Crystal & Symmetry & System & Functional & Remark & Result \\
\hline
orthorhombic InAg & Pmmn & - & r2SCAN & - & bulk modulus 67 GPa \\
FePt2 & P63/mmc & (11-20) surface, 8.6 Å film & HSEsol & doubtful: it includes the strain energy of another functional's geometry & surface energy 1.92 J/m² \\
orthorhombic TlPO₂F₂ & Cmcm & - & r2SCAN+rVV10 shifted to the HSE06 gap & - & onset of direct absorption at 1 per μm 5.40 eV; calculated onset above band gap 0.14 eV; onset of direct absorption at 10 per μm 5.72 eV; direct absorption at 589 nm 0.00 per μm; efficiency of an ideal solar cell 0.5 μm thick by direct absorption 0.0 % \\
Pb3Si & Pmma & - & PBEsol & - & density of states within about 0.2 eV of the Fermi level 0.276 states/eV per atom \\
Mo2C & Pbcn & dilute Bi solute & r2SCAN & it replaces Mo & heat of solution at saturation 5.33 eV; change of volume 9.5 Å³ per solute atom \\
tetragonal Cs₂TeCl₄Br₂ & I4/mmm & - & PBEsol+D3 & - & hole mass (harmonic mean over directions) 1.348 m_e \\
monoclinic ZnSrRbCl₅ & C2/c & - & r2SCAN+rVV10 & - & distance to the next valence band 0.00 eV \\
monoclinic ThCsTe₂Br & P2₁/m & - & r2SCAN+rVV10 & - & energy above hull 48 meV/atom; cohesive energy 4.35 eV/atom; density 5.38 g/cm³; formation energy with spin-orbit coupling -1.629 eV/atom \\
monoclinic PuFr₂O₂Cl₄ & C2/m & - & r2SCAN+rVV10 & - & volume 29.5 Å³ per atom \\
Ta₂C in contact with 4H-SiC (0001) & - & - & r2SCAN & - & interface energy 1.40 J/m² \\
Ca2Ni6As5 & I4/mmm & - & r2SCAN & - & formation energy -0.60 eV per atom \\
SrLa4ON4 & I4/m & - & r2SCAN & - & electron mass (in the ab plane) 0.55 m_e; electron mass (along c) 0.44 m_e \\
tetragonal BiAgPd₁₄ & P4/mmm & - & r2SCAN & - & mean Bader charge (Pd) -0.06 e; mean Bader charge (Ag) 0.15 e; mean Bader charge (Bi) 0.75 e \\
cubic RuCoMnNb & F4̄3m & - & r2SCAN & - & electrons per atom (filled shells, Nb 4d) 4.2; band centre from the Fermi level (filled shells, Nb 4d) -3.08 eV; electrons per atom (filled shells, Mn 3d) 5.5; band centre from the Fermi level (filled shells, Mn 3d) -2.82 eV; electrons per atom (filled shells, Co 3d) 7.8; band centre from the Fermi level (filled shells, Co 3d) -2.35 eV \\
amorphous Si0.6Zn0.4O1.6 on GaN & - & - & r2SCAN & a learned potential made the glass & insulator density 3.033 g/cm³; insulator's optical permittivity 2.444 \\
amorphous Al2SiO5 & - & Nb on Al's site, mean over sites & HSE06 & this method failed its lab check; a learned potential made the glass; HSE06 spreads holes too much in silica & transition level above valence band (+1/-1) 4.13 eV; transition level below conduction band (+1/-1) 1.60 eV \\
BiSeO & I4/mmm & +1% uniaxial strain along [001] & PBEsol & - & lowest optical phonon at the zone centre (negative if imaginary) 53.53 cm⁻¹; mean lattice thermal conductivity at 300 K 2.959 W/(m K); lattice thermal conductivity across the c axis at 300 K 3.635 W/(m K); lattice thermal conductivity along the c axis at 300 K 1.608 W/(m K); mean lattice thermal conductivity at 300 K with a single isotope of each element 2.976 W/(m K) \\
cubic Au₂CaSr & Fm3̄m & - & LDA & - & formation energy -0.73 eV per atom \\
A15 V3Sn & Pm-3n & -1.5% uniaxial strain along [110] & PBEsol & - & lowest optical phonon at the zone centre (negative if imaginary) 87.28 cm⁻¹ \\
C4H2O2SCl2 & C2/c & - & HSE06 & - & calculated least direct gap 3.25 eV \\
tetragonal SnAu₄Cu₄ & I4/m & - & r2SCAN & - & field gradient Vzz (Cu) 2.41 ×10²¹ V/m²; field gradient's asymmetry (Cu) 0.04; quadrupole coupling size (Cu) 12.8 MHz; highest NQR line (Cu) 6.42 MHz; field gradient Vzz (Sn) -1.58 ×10²¹ V/m²; field gradient's asymmetry (Sn) 0.00 \\
Bi2AsP & R3m & - & r2SCAN+rVV10 & - & volume 28.3 Å³ per atom \\
Sr2OI2 & Ibam & holes & r2SCAN with spin–orbit coupling & - & highest power factor over relaxation time (300 K) 9.0 ×10¹⁰ W/(m K² s); highest power factor over relaxation time (600 K) 14 ×10¹⁰ W/(m K² s); highest power factor over relaxation time (900 K) 17 ×10¹⁰ W/(m K² s) \\
monoclinic CrCuBaTe₃ & P2₁/m & - & r2SCAN+rVV10 & - & gap slope with pressure 15.3 meV/GPa; calculated gap slope with log volume -0.61 eV; calculated least direct gap slope with log volume -0.61 eV; log moment slope with log volume 0.46; hydrostatic bulk modulus 39.7 GPa \\